DFT results

r2SCAN meta-GGA predicts that U2Al3C4 [No. 194] has a magnitude of the spin contribution to the uranium magnetic moment in the presence of SOC of 1.37 μB.

r2SCAN meta-GGA gives Hf3Mn2Ga6 [No. 59] a density of 9.73 g/cc, an E_hull (compound itself excluded from the hull) of -12 meV atom⁻¹, an E_coh of 4.33 eV per atom and a total DOS at the Fermi energy of 0.49 per eV per atom.

DFT (PBEsol) predicts that NbSi2O6 [No. 162] (uniaxial [0001] strain of +1.5%, laterally clamped) has a mean density of states in a window of roughly ±0.2 eV centred on E_F of 0.601 states/eV per atom, a strain energy E_s of 2.345 meV atom⁻¹ and a σ (uniaxial, tension positive) of 5.810 GPa.

r2SCAN meta-GGA gives FeCo3Ni [No. 11] (using the FeCo3Pt cell parameters) an average distance from each atom to its closest neighbor of 2.509 Å and an avg. NN distance at the Ni site (12 neighbors) of 2.571 Å.

r2SCAN meta-GGA gives Cr2FeNi9 [No. 123] a magnetic moment on the chromium atom of 2.60 μB and a magnetic moment on the iron atom of 3.19 μB.

r2SCAN meta-GGA gives the (110) surface of CrGa4 [No. 229] (spin-restricted) a γ_surf of 1.59 J/m².

HSE06 hybrid DFT gives a missing S atom (VS) in Bi3In5S12 [No. 12] (site multiplicity 4, Wyckoff letter i, coordinates 0.19, 0, 0.35) (remark: further charges may be stable) a trap level E_t − E_v (2+/0) of 1.64 eV and a trap depth E_c − E_t (2+/0) of 0.45 eV.

r2SCAN+rVV10 predicts that the random-alloy phase of CdMgTe (Cd fraction 0.371) [No. 216] has a mixing energy of 2.0 meV atom⁻¹, an interaction parameter Ω of 0.017 eV per shared site, a density of 4.53 g/cc and a unit-cell volume increase over the Vegard value of -0.1 %.

r2SCAN meta-GGA predicts that NaNpTe2O8 [P-1] has an E_hull of 82 meV atom⁻¹, an E_coh of 4.53 eV per atom, a density of 5.68 g/cc and a formation energy per atom including spin-orbit coupling of -1.822 eV per atom.

r2SCAN meta-GGA predicts that Mg8PtIn2 [No. 71] (remark: metallic, and in good metals electrons carry most of the heat) has a B/G ratio of 1.93, a longitudinal elastic wave velocity (v_l) of 4.31 km/s, a shear-wave speed c_s of 2.39 km/s, an average acoustic velocity of 2.66 km/s, a Θ_D of 286 K and a minimum lattice contribution to the thermal conductivity of 0.66 W/mK.

r2SCAN meta-GGA gives TbNi2P2 [No. 139] an optical reflectivity R at 450 nm of 43 %, an optical reflectivity R at 550 nm of 43 %, an optical reflectivity R at 633 nm of 46 % and an optical reflectivity R at 650 nm of 47 %.

r2SCAN meta-GGA predicts that CrMn2Pt [No. 123] has a principal EFG component V_zz at the Cr site of 0.64 ×10²¹ V/m², a Cr quadrupolar asymmetry parameter η_Q of 0.00, a size of the Cr NMR quadrupolar coupling C_Q of 2.31 MHz, a highest-frequency Cr NQR line of 1.15 MHz and a principal EFG component V_zz at the Mn site of 2.38 ×10²¹ V/m².